Calculated properties

formula; space group; functional; result
Hf2S (dihafnium sulfide); P-3m1, #164; r2SCAN; conventional cell volume (Z = 1) 57.93 Å³
orthorhombic barium indium oxide; -; r2SCAN; conventional cell volume (36 atoms) 613.3 Å³
ReMoS4; P-6m2, #187; PBE+D3(BJ); "conventional cell volume 102.1 Å³; number of atoms in the cell 6; volume per atom 17.01 Å³"
Al3InSb4; P-43m; PET-MAD-S 1.6+D3(BJ) (machine-learned potential); conventional cell volume (8 atoms) 242.4 Å³
Li2TlBiBr6; R-3, #148; r2SCAN; "conventional cell volume (hexagonal axes) 1013 Å³; number of formula units Z 3"
double perovskite Ba2ScTaO6; Fm-3m, #225; mBEEF; conventional cell volume (Z = 4) 564.6 Å³
rock-salt SnS; Fm-3m; MACE-MPA-0 (machine-learned potential); conventional cell volume (Z = 4) 201.1 Å³
Hf2ZrCo; Cmc21; PBEsol; conventional cell volume (16 atoms) 297.9 Å³
InSbS4; P-1; PBEsol; conventional cell volume (24 atoms) 538.8 Å³
Al2NP; P-6m2; rev-vdW-DF2; conventional cell volume (Z = 1) 81.19 Å³
NbWRhAl; P4mm; OFR2; conventional cell volume (4 atoms) 61.33 Å³
HgTa2O6; Imm2, #44; r2SCAN; "conventional cell volume 235.2 Å³; number of atoms in the cell 18"